YCrTeO₆ (P3̄1c, trigonal) by r2SCAN+U → B/G 2.03, longitudinal sound velocity vL 6.99 km s⁻¹, transverse elastic wave velocity vt 3.81 km s⁻¹, average speed of sound 4.25 km s⁻¹, ΘD 549 K, minimum lattice contribution to the thermal conductivity 1.5 W/m·K
CaCuCrSe₃ (P2₁/m, monoclinic) by r²SCAN → B/G 1.93, longitudinal sound velocity vL 4.34 km s⁻¹, transverse elastic wave velocity vt 2.40 km s⁻¹, average speed of sound 2.67 km s⁻¹, ΘD 291 K, minimum lattice contribution to the thermal conductivity 0.68 W/m·K